orthorhombic Mn3Fe4Co2Ni (110) surface in Pmmm, 8.0 Å slab
functional: vdW-DF2
remark: doubtful
net moment: 0.63 μB per atom